Computed values

1. Sr$_{2}$PtInO$_{6}$ [P2$_{1}$/c]: r2SCAN constant-volume heat capacity at 50 K 41 J/(mol K), constant-volume heat capacity at 100 K 102 J/(mol K), constant-volume heat capacity at 200 K 173 J/(mol K), constant-volume heat capacity at 298 K 206 J/(mol K), constant-volume heat capacity at 600 K 236 J/(mol K), constant-volume heat capacity at 1000 K 245 J/(mol K)
2. CuTeSe$_{2}$ [Cm]: r2SCAN+rVV10 energy above the hull (EAH) 96 meV/atom, cohesive energy of the solid 3.02 eV/atom, electronic density of states at the Fermi level N(E$_{F}$) 0.28 per eV per atom, band-structure Sommerfeld coefficient γ$_{band}$ 2.64 mJ/(mol K²), ρ 5.76 g/cm^3, ΔH$_{f}$ (incl. SOC) -0.014 eV/atom